Calculated properties

1. tetragonal Y-Lu-Zn-In compound YLu3Zn2In2 [P-4m2]: r2SCAN longitudinal speed of sound in a polycrystal 3.671 km/s, transverse speed of sound in a polycrystal 2.028 km/s, elastic Debye temperature 235.7 K
2. MgB9N [R-3m], B vacancy, site 18h at 0.11 0.89 0.54: r2SCAN with HSE06 band edges zero phonon line (hole capture at charge -2) 2.07 eV, relaxation energy (hole capture at charge -2) 0.53 eV, mean phonon energy (hole capture at charge -2) 64 meV, lower bound on the Huang Rhys factor (hole capture at charge -2) 8.3, classical barrier to nonradiative capture (hole capture at charge -2) 1.11 eV, emission peak if radiative (hole capture at charge -2) 1.54 eV
3. anti-Ruddlesden–Popper Ca4As2O [I4/mmm], holes: r2SCAN+SOC Seebeck coefficient at 600 K (doping 1e+18 per cm³) 591 μV/K, Seebeck coefficient at 600 K (doping 1e+19 per cm³) 394 μV/K, Seebeck coefficient at 600 K (doping 1e+20 per cm³) 210 μV/K, Seebeck coefficient at 600 K (doping 1e+21 per cm³) 86 μV/K
4. tetragonal Mn-Ga-Al compound MnGaAl [P4_2/mmc]: SevenNet-l3i5 (machine-learned potential) volume 15.9 Å³ per atom
5. monoclinic Ni2FeSe4 (nickel iron selenide) [C2/m]: r2SCAN plasma frequency 3.03 eV, rms Fermi velocity 3.74 ×10⁵ m/s, resistivity times mean free path 22.5 ×10⁻¹⁶ Ω m², lowest plasma frequency 2.36 eV, highest plasma frequency 3.60 eV, resistivity times mean free path along best axis 17.2 ×10⁻¹⁶ Ω m²
6. orthorhombic K2LiInAs2 (potassium lithium indium arsenide) [Cmce], (110) face, 4.9-Å-thick slab: optPBE-vdW surface electron affinity 2.87 eV
7. MgLaPt2Al2 [P-3m1]: r2SCAN lattice constant a 4.386 Å, lattice constant c 7.129 Å, density 8.491 g/cm³, mean distance to the nearest neighbour 2.714 Å
8. NaYbS2 [R-3m], (10-14) surface, ending in S over NaYb: r2SCAN work function 5.21 eV
9. C16H12NiO12 [P-1]: r2SCAN+rVV10 bulk modulus 31 GPa
10. Hf5Ru6Al [Immm]: r2SCAN resistivity times mean free path along worst axis 27.0 ×10⁻¹⁶ Ω m²
11. monoclinic Na3Pb2NbS6 (sodium lead niobium sulfide) [C2/m]: r2SCAN mean electron effective mass 2.30 electron masses
12. rhombohedral Ca-Ag-Al compound Ca2Ag6Al3 [R-3c]: r2SCAN permittivity at 633 nm (ε1) -13, permittivity at 633 nm (ε2) 17
13. C22H26O6S [Amm2]: r2SCAN+rVV10 shifted to the HSE06 gap refractive index at long wavelengths 1.74, electronic permittivity 3.01, refractive index at 589 nm 1.79, birefringence at long wavelengths 0.148, birefringence at 589 nm 0.191, Abbe number 16
14. tetragonal Ti-Ni-Pt compound TiNi2Pt9 [P4/mmm]: r2SCAN cohesive energy 5.80 eV/atom, density 18.29 g/cm³, formation energy with spin-orbit coupling -0.360 eV/atom
15. hexagonal BaNi9As5 (barium nickel arsenide) [P6_3/mmc], isolated Mn solute atom: r2SCAN (remark: it replaces Ni; with a chemical potential of -0.41 eV for the replaced atom) heat of solution from its element -0.25 eV
16. monoclinic Mn(N2H5)Cl3·2H2O [P2_1/c]: r2SCAN+U+rVV10 shifted to the HSE06 gap onset of direct absorption at 1 per μm 5.92 eV, calculated onset above band gap 0.35 eV, onset of direct absorption at 10 per μm 7.14 eV, direct absorption at 589 nm 0.00 per μm, efficiency of an ideal solar cell 0.5 μm thick by direct absorption 0.0 %